Calculated properties

Formula & Symmetry & Functional & Unit cell volume (Z = 2) [Å³] \\
\hline
FeB$_{2}$O$_{3}$F$_{2}$ & Cm & r²SCAN+U & 159.0 \\